{"compound": "monoclinic Ga2S3", "space_group": "Cc", "system": "P on S's site, site 4a at 0.36 0.41 0.12", "method": "r2SCAN with HSE06 band edges", "number of unpaired electrons per defect of charge +1": 0.00, "number of unpaired electrons per defect of charge 0": 1, "number of unpaired electrons per defect of charge -1": 0.00}
{"compound": "KCuMnBr5", "space_group": "#15", "method": "HSE06", "highest Mn on-site moment magnitude within atom-centered spheres [μB]": 4.48, "highest Cu on-site moment magnitude within atom-centered spheres [μB]": 0.57}
{"compound": "Ti2Rh4Ni2B", "space_group": "#139", "system": "vanadium on the titanium site, 1 in 8", "method": "HSE06", "average DOS within approximately ±0.4 eV of the Fermi level [states/eV per atom]": 0.410}
{"compound": "BaSrTi2O6", "space_group": "#123", "method": "r²SCAN", "Δa/a (%) per 1% ΔV/V": 0.33, "axial strain εc (%) at a volume strain of 1%": 0.34}
{"compound": "LiB13C2", "space_group": "#74", "system": "p-type carriers", "method": "HSE06+SOC", "Seebeck coefficient at 600 K and a carrier concentration of 1e+18 cm⁻³ [μV K⁻¹]": 631, "Seebeck coefficient at 600 K and a carrier concentration of 1e+19 cm⁻³ [μV K⁻¹]": 434, "Seebeck coefficient at 600 K and a carrier concentration of 1e+20 cm⁻³ [μV K⁻¹]": 245, "Seebeck coefficient at 600 K and a carrier concentration of 1e+21 cm⁻³ [μV K⁻¹]": 131}
{"compound": "K2Mg2SeS2", "space_group": "#12", "method": "r2SCAN+rVV10", "abs(CQ) for Mg [MHz]": 3.44, "Mg NQR frequency ν_NQR (highest line) [MHz]": 0.963, "electric field gradient Vzz at Se [×10²¹ V/m²]": 12.5, "EFG asymmetry parameter η at the Se site": 0.81, "electric field gradient Vzz at S [×10²¹ V/m²]": -1.65, "EFG asymmetry parameter η at the S site": 0.82}
{"compound": "Be19SiO2N10", "space_group": "#194", "method": "r²SCAN", "density ρ [g/cm^3]": 2.69, "formation energy with respect to competing phases [meV/atom]": 225, "cohesive energy [eV/atom]": 5.17}
{"compound": "La4Mn6O19", "space_group": "#197", "method": "r2SCAN+U", "electron occupation of the 2p subshell per oxygen atom": 4.8, "barycentre of the filled part of the O 2p band referenced to the Fermi energy [eV]": -2.44}
{"compound": "Sr2TiO(PO4)2", "space_group": "#9", "system": "strontium on the titanium site", "method": "HSE06", "(2-/1-) defect level above the top of the valence band [eV]": 1.40, "(2-/1-) defect level below the bottom of the conduction band [eV]": 3.13}
{"compound": "MgCoPdO4", "space_group": "#74", "method": "r2SCAN+U", "vibrational free energy F_vib at T = 50 K [meV/atom]": 70, "vibrational free energy F_vib at T = 100 K [meV/atom]": 69, "vibrational free energy F_vib at T = 200 K [meV/atom]": 62, "vibrational free energy F_vib at T = 298 K [meV/atom]": 48, "vibrational free energy F_vib at T = 600 K [meV/atom]": -29, "vibrational free energy F_vib at T = 1000 K [meV/atom]": -188}
{"compound": "barium tetragermanate-type BaSi4O9", "space_group": "#150", "system": "chromium on the silicon site, site 6g at 0.15 0.66 0.41", "method": "r2SCAN with HSE06 band edges", "(1+/2+) defect level above the top of the valence band [eV]": 0.40, "(1+/2+) defect level below the bottom of the conduction band [eV]": 6.05, "(0/1+) defect level above the top of the valence band [eV]": 1.89, "(0/1+) defect level below the bottom of the conduction band [eV]": 4.56, "(1-/0) defect level above the top of the valence band [eV]": 3.70, "(1-/0) defect level below the bottom of the conduction band [eV]": 2.75}
{"compound": "CaPdGa", "space_group": "#57", "method": "r²SCAN", "hyperbolic bandwidth [eV]": 0.00, "average interband dielectric loss factor ε″ over the 800–2500 nm band": 38}
{"compound": "KCuZrTe2S", "space_group": "#63", "method": "HSE06", "calculated bandgap energy [eV]": 0.30}
{"compound": "Ca2Cu2Ge2C", "space_group": "#12", "method": "HSE12s", "volume [Å³ per atom]": 17.8}
{"compound": "L12 TaIr3", "system": "at 4 GPa", "method": "HSE06", "calculated bandgap energy [eV]": 0.00}
{"compound": "ScNbO4", "space_group": "#30", "method": "r²SCAN", "remark": "signs depend on the cell's orientation", "electronic contribution to the Pockels coefficient r42 [pm/V]": 0.60, "electronic contribution to the Pockels coefficient r33 [pm/V]": 0.60, "electronic contribution to the Pockels coefficient r23 [pm/V]": 0.54, "electronic contribution to the Pockels coefficient r51 [pm/V]": 0.39, "electronic contribution to the Pockels coefficient r13 [pm/V]": 0.35}
{"compound": "Sr2Mg6Al3", "space_group": "#189", "method": "r²SCAN", "volume [Å³ per atom]": 27.1}
{"compound": "In2GaP3", "space_group": "#119", "method": "r²SCAN", "lattice constant a [Å]": 4.059, "unit-cell parameter c [Å]": 17.35, "density ρ [g/cm^3]": 4.559, "⟨dNN⟩ [Å]": 2.469, "minimum first-shell distance around Ga [Å]": 2.405, "d_max from Ga to its first coordination shell [Å]": 2.405}
{"compound": "Ag14Mn2Se9", "space_group": "#147", "method": "r²SCAN", "minimum Mn–Se interatomic distance [Å]": 2.54, "minimum Ag–Se interatomic distance [Å]": 2.66}
{"compound": "CoRu5Ga6", "space_group": "#71", "method": "r²SCAN", "cohesive energy [eV/atom]": 4.74, "density ρ [g/cm^3]": 10.24}
{"compound": "Mg2GaO2(BO3)", "space_group": "#55", "method": "r²SCAN", "strongest infrared line wavenumber [cm⁻¹]": 1244, "IIR of the strongest band [km/mol]": 1268, "sum of IR intensities [km/mol]": 6355, "highest polar LO phonon frequency [cm⁻¹]": 1403}
{"compound": "KTl2In3F12", "space_group": "#166", "method": "r²SCAN", "electric field gradient Vzz at K [×10²¹ V/m²]": 2.04, "EFG asymmetry parameter η at the K site": 0.00, "abs(CQ) for K [MHz]": 2.97, "K NQR frequency ν_NQR (highest line) [MHz]": 1.48, "electric field gradient Vzz at Tl [×10²¹ V/m²]": -11.1, "EFG asymmetry parameter η at the Tl site": 0.00}
{"compound": "Rb2YPuTe4", "space_group": "P2/m", "method": "r2SCAN+rVV10", "n-type DOS effective mass [m_0]": 13, "NC (300 K) [per cm³]": 1.1e+21, "energy separation to the next conduction band of the same spin [eV]": 0.03, "effective mass of a hole (m*h) [m_0]": 0.70, "hole DOS mass mdh [m_0]": 0.93, "effective density of states for holes at T = 300 K [per cm³]": 2.2e+19}
{"compound": "Cs2CuMnCl6", "space_group": "#129", "method": "r2SCAN+U+rVV10", "hull distance [meV/atom]": 7, "density ρ [g/cm^3]": 3.88}